First-principles data

- CsBrF6 [R-3], electrons: r2SCAN + spin-orbit coupling (remark: The electrons are so heavy that they may hop rather than move in bands, which the calculation assumes) max. power factor/τ (T = 300 K) 7.7 ×10¹⁰ W/(m K² s), max. power factor/τ (T = 600 K) 5.3 ×10¹⁰ W/(m K² s), max. power factor/τ (T = 900 K) 3.9 ×10¹⁰ W/(m K² s)
- C₁₄H₈Se₂ [Pbca], at 2 GPa: rVV10 orientationally averaged effective hole mass (harmonic average) 1.154 mₑ
- Ga₂B₂N₃As [P3m1], at 6 GPa: r2SCAN+rVV10 near-Fermi-level density of states (DOS, window half-width ≈ 0.2 eV) 0.221 states/eV per atom
- Ce2Si2O7 [P21/c]: r2SCAN+U shifted to the HSE06 gap static refractive index n(0) 1.70, clamped-ion dielectric permittivity ε(∞) 2.90, index of refraction at 589 nm 1.72, optical birefringence (λ → ∞) 0.007, double refraction for 589 nm light 0.007, Abbe's number 70 [expt.: Ce2Si2O7 (phase not stated): refractive index = 1.77 (at 589 nm)]